Computed values

- ordered Hg0.5Mg0.25Zn0.25Se in Aem2: HSE unit cell volume 862.4 Å³, number of atoms in the cell 32
- intermetallic Mn2Fe3Pt3Ni4 in Pm: PET-OMat-S (machine-learned potential) unit cell volume 141.9 Å³, number of formula units Z 1